Simulation summary

| Formula | Symmetry | Case | Method | Remark | Ga-site bond distance averaged over the first neighbor shell [Å] |
|---|---|---|---|---|---|
| InGa2NAsP | Pm | on the lattice of InAl2NAsP | r²SCAN | doubtful: the result may have an error that comes from the set-up or the analysis | 2.282 |